According to r2SCAN+rVV10, the Au-In-Bi compound AuInBi [C2/m, #12] has an average Bader charge of Au of -0.92 e, an average Bader charge of In of 0.67 e and an average Bader charge of Bi of 0.25 e.

According to r2SCAN+rVV10, Fr4NaBr5 (francium sodium bromide) [I4, #79] has an average Bader charge of Fr of 0.84 e, an average Bader charge of Na of 0.89 e and an average Bader charge of Br of -0.85 e.

According to r2SCAN+rVV10, Ca3P (calcium phosphide) [Pnma, #62] has an average Bader charge of P of -2.32 e.

According to r2SCAN meta-GGA, CrRhAs (chromium rhodium arsenide) [P-62m, #189] has an average Bader charge of Cr of 0.98 e, an average Bader charge of Rh of -0.46 e and an average Bader charge of As of -0.52 e.

According to r2SCAN meta-GGA, C15 ZrV2 [Fd-3m] has an average Bader charge of Zr of 0.98 e and an average Bader charge of V of -0.49 e.

According to r2SCAN meta-GGA, Ag2MgAlS4 (silver magnesium aluminum sulfide) [I-4, #82] has an average Bader charge of Ag of 0.49 e, an average Bader charge of Mg of 1.67 e, an average Bader charge of Al of 2.35 e and an average Bader charge of S of -1.25 e.

At the r2SCAN meta-GGA level, ScNiRu2Ga4 [R-3m] shows an average Bader charge of Sc of 1.53 e, an average Bader charge of Ni of -0.20 e, an average Bader charge of Ru of -0.96 e and an average Bader charge of Ga of 0.15 e.

At the r2SCAN+rVV10 level, Li4Y3ScTe8 (lithium yttrium scandium telluride) [R-3m, #166] shows an average Bader charge of Li of 0.90 e, an average Bader charge of Y of 1.86 e, an average Bader charge of Sc of 1.72 e and an average Bader charge of Te of -1.37 e.

According to r2SCAN+rVV10, Ba2CaIn2As4 (barium calcium indium arsenide) [C2/m, #12] has an average Bader charge of Ba of 1.35 e, an average Bader charge of Ca of 1.43 e, an average Bader charge of In of 0.65 e and an average Bader charge of As of -1.36 e.

According to r2SCAN meta-GGA, Sr2ZnWO6 (strontium zinc tungsten oxide) [Fm-3m, #225] has an average Bader charge of Sr of 1.66 e, an average Bader charge of Zn of 1.42 e, an average Bader charge of W of 3.12 e and an average Bader charge of O of -1.31 e.

According to r2SCAN meta-GGA, Ac(OH)S [P3m1] has an average Bader charge of Ac of 2.21 e, an average Bader charge of O of -1.36 e, an average Bader charge of H of 0.56 e and an average Bader charge of S of -1.41 e.

According to r2SCAN meta-GGA, Zr4MoCu3 [P4/mmm] has an average Bader charge of Zr of 1.21 e, an average Bader charge of Mo of -1.20 e and an average Bader charge of Cu of -1.21 e.

At the r2SCAN meta-GGA level, the Ba-Ag-Al compound Ba3AgAl4 [Pmmn, #59] shows an average Bader charge of Ba of 1.16 e, an average Bader charge of Ag of -1.36 e and an average Bader charge of Al of -0.53 e.

At the r2SCAN meta-GGA level, Ga2Al3 [R-3m] shows an average Bader charge of Ga of -0.43 e and an average Bader charge of Al of 0.29 e.

According to r2SCAN+rVV10, C6H5Ag2BrO5S [P2_1/c, #14] has an average Bader charge of Ag of 0.68 e, an average Bader charge of H of 0.32 e, an average Bader charge of C of 0.05 e, an average Bader charge of O of -1.33 e, an average Bader charge of S of 3.37 e and an average Bader charge of Br of -0.03 e.

According to r2SCAN meta-GGA, Pt3GaB (platinum gallium boride) [P2_1/m, #11] has an average Bader charge of Pt of -0.43 e, an average Bader charge of Ga of 0.84 e and an average Bader charge of B of 0.44 e.